First-principles data

Task: estimate the GGA-PBEsol result for monoclinic ordered TiSi₀.₅Ge₀.₅ in P2₁/c, monoclinic (2:2 superlattice).
Answer: volume 15.1 Å3/atom

Q: What does r²SCAN give for monoclinic CrGa₄Ge in C2, monoclinic?
A: The theoretical density is 6.21 g/cm^3, the decomposition energy (negative if stable) is 109 meV atom⁻¹, the cohesive energy of the solid is 3.10 eV atom⁻¹ and the DOS at EF is 0.31 per eV per atom.

Q: What does HSE give for rhombohedral Ba₂AuO₂Br in R3̄m, rhombohedral?
A: The theoretical bandgap is 3.48 eV.

Q: What does r²SCAN give for monoclinic CaLaMgTaO₆ in Pc, monoclinic?
A: The elastic modulus c44 is 102 GPa, the elastic modulus c55 is 90.9 GPa, the elastic modulus c66 is 74.3 GPa, the elastic modulus c15 is 3.1 GPa, the elastic modulus c25 is -1.5 GPa and the elastic modulus c35 is 0.1 GPa.